Simulation summary

| Formula | Method | Work of separation [J/m²] | Shortest distance across [Å] | Interface dipole [eV] |
|---|---|---|---|---|
| F-43m GaAs (110) grown on Pnma LaGaO3 (100) | r2SCAN+rVV10 | 1.42 | 1.97 | 1.54 |